When BiGa2Al(BO3)4 (space group C2) is calculated with r²SCAN, the bulk modulus is 194 GPa.

When monoclinic MoO2(10-1) grown on rhombohedral LaAlO3(0001) is calculated with r²SCAN+rVV10, the shortest distance across is 1.91 Å and the interface dipole is 1.98 eV.

We ran LDA on a neutral Pd-on-Sn antisite in Pd8AuSn2 (space group Immm) (33-atom cell) and found that its density of states within about 0.4 eV of the Fermi level is 0.664 states/eV per atom.

We ran r²SCAN on NbNi4Al (space group C2/m) and found that its mean Bader basin volume (Nb) is 12.6 Å³, its mean Bader basin volume (Ni) is 13.5 Å³ and its mean Bader basin volume (Al) is 6.0 Å³.

We ran r²SCAN on Ni3In3Ga4 (space group Im-3m) and found that its magnetic moment is 0.0 μB per atom.

We ran r²SCAN on the (310) surface of Zr4NbTe4 (space group I4/m) (terminated by Te over Zr, Te and Zr) and found that its work function is 3.5 eV.

We ran r²SCAN on TaVGe (space group P4/nmm) and found that its states at Fermi level with spin-orbit coupling is 0.44 per eV per atom.

We ran r²SCAN+rVV10 and r²SCAN on In2S3 (space group Cc) (remark: signs depend on the cell's orientation) and found that its piezoelectric stress coefficient (e31) is -0.04 C/m², its piezoelectric stress coefficient (e32) is -0.10 C/m², its piezoelectric stress coefficient (e33) is 0.28 C/m² and its piezoelectric stress coefficient (e35) is 0.04 C/m².